Computed values

| formula | symmetry | case | theory | result |
|---|---|---|---|---|
| rhombohedral Na7BiO6 | R3 | - | r²SCANh | calculated band gap 2.7 eV |
| tetragonal NdZn11 | I41/amd | neutral Nd-site vacancy, Nd-rich regime | r2SCAN | unrelaxed formation energy 3.50 eV |
| trigonal BiSbTe2 | P3m1 | - | r²SCAN+rVV10 | interband ε2 (3 eV) 22; interband ε2 (5 eV) 5.2 |
| tetragonal Co4CuAl3 | P4mm | - | MS1 | magnetic moment 0.7 μB/atom |
| ZnIn2TeSe3 | P1 | holes | HSE06+SOC | Seebeck coefficient at 600 K (doping 1e+18 per cm³) 532 μV/K; Seebeck coefficient at 600 K (doping 1e+19 per cm³) 337 μV/K; Seebeck coefficient at 600 K (doping 1e+20 per cm³) 170 μV/K; Seebeck coefficient at 600 K (doping 1e+21 per cm³) 77 μV/K |
| orthorhombic Ba4SeSH4 | Cmmm | - | PBEsol | static dielectric constant 14 |
| hexagonal LiTaSe2 | P-6m2 | - | PET-OMat-S+D3(BJ) (machine-learned potential) | lowest optical phonon at the zone centre (negative if imaginary) 153.7 cm⁻¹ |
| Sc5Co4Cu | P4/mmm | - | r2SCAN | bulk modulus 98 GPa |
| hexagonal Sc2In | P-62m | - | r2SCAN | unscreened plasma energy of free electrons 2.94 eV; least unscreened plasma energy over polarisations 1.45 eV; lowest plasmon 13.01 eV; plasmonic quality −ε1/ε2 at 633 nm 0.14; sunlight absorbed by an opaque piece 46 %; daylight through a 10 nm film 33 % |
| monoclinic GeVMoO6 | Pc | - | r²SCAN+U and HSE06 | elastic constant (C44) 134 GPa; elastic constant (C55) 133 GPa; elastic constant (C66) 220 GPa; elastic constant (C15) -7.9 GPa; elastic constant (C25) 1.5 GPa; elastic constant (C35) -3.2 GPa |
| trigonal Cr4Ge2CN | P-3m1 | - | r2SCAN | volume 12 Å³/atom |
| CaInNbO5 | C2/c | - | r²SCAN shifted to the HSE06 gap | refractive index at long wavelengths 1.96; electronic permittivity 3.86; refractive index at 589 nm 2.02; birefringence at long wavelengths 0.037; birefringence at 589 nm 0.043; Abbe number 25 |